First-principles data

According to r2SCAN+rVV10, Fm-3m CoO(100) on Pm-3m ScF3(100) has a work of separation of 0.35 J/m², a shortest interatomic distance across the interface of 2.13 angstrom and an interface dipole of -0.44 eV.
According to r2SCAN+rVV10, AlN (0001)A deposited on CaMg2N2 (0001) has a work of separation of 2.31 J/m², a shortest interatomic distance across the interface of 1.95 angstrom and an interface dipole of 0.267 eV.
At the r2SCAN+rVV10 level, P6422 TaSi2(0001) on I4/mmm Mn2Au(110) shows a work of separation of 3.49 J/m², a shortest interatomic distance across the interface of 2.46 angstrom and an interfacial contact potential of -0.42 eV.
According to r2SCAN+rVV10, rock-salt NbN (100) deposited on rhombohedral BaTiO3 (11-20) (remark: this method failed a lab check: work of separation) has a work of separation of 1.50 J/m².
At the r2SCAN+rVV10 level, TaRu (101) deposited on K2PtS2 (011) (remark: this method failed a lab check: work of separation) shows a work of separation of 0.95 J/m².
At the r2SCAN+rVV10 level, ZnTe (110) deposited on InGaSb2 (112) [zincblende (110)] shows a work of separation of 0.98 J/m², a shortest interatomic distance across the interface of 2.61 angstrom and an interface dipole of 0.13 eV.
According to r2SCAN+rVV10, MgCl2 (0001) deposited on CrCl3 (0001) has a work of separation of 0.219 J/m², a shortest interatomic distance across the interface of 3.67 angstrom and an interface dipole of -0.0375 eV.
According to r2SCAN+rVV10, CaSe (100) deposited on KHoS2 (10-14) has a work of separation of 1.05 J/m², a shortest interatomic distance across the interface of 2.82 angstrom and an interface dipole of 0.276 eV.
At the r2SCAN+rVV10 level, BP (110) deposited on SrMg2N2 (0001) shows a work of separation of 0.74 J/m², a shortest interatomic distance across the interface of 2.62 angstrom and an interface dipole of 1.34 eV.
At the r2SCAN+rVV10 level, Ag3Sn (100) deposited on CaSnF6 (01-12) (remark: this method failed a lab check: work of separation) shows a work of separation of 0.353 J/m².
At the r2SCAN+rVV10 level, NiSi (001) deposited on AgCu2PS4 (110) (remark: this method failed a lab check: work of separation) shows a work of separation of 1.06 J/m².
According to r2SCAN+rVV10, Ni (111) deposited on MgSe2 (110) (remark: this method failed a lab check: work of separation) has a work of separation of 2.00 J/m².
At the r2SCAN+rVV10 level, K2Pt (111) deposited on SnO (001) shows a work of separation of 0.21 J/m², a shortest interatomic distance across the interface of 3.62 angstrom and an interface dipole of -1.00 eV.
According to r2SCAN+rVV10, LaSn3 (100) deposited on PtCoO2 (0001) has a work of separation of 4.58 J/m², a shortest interatomic distance across the interface of 2.56 angstrom and an interfacial contact potential of -1.86 eV.
At the r2SCAN+rVV10 level, Ir (111) deposited on ZrC (100) shows a work of separation of 3.69 J/m², a shortest interatomic distance across the interface of 2.10 angstrom and an interfacial contact potential of 1.48 eV.
At the r2SCAN+rVV10 level, W(110) on HfN(001) (rock salt structure) shows a work of separation of 3.93 J/m², a work of adhesion (limited to the metal's work of cohesion) of 3.93 J/m², an equilibrium contact angle of 90 deg and an interfacial spacing d of 2.34 angstrom.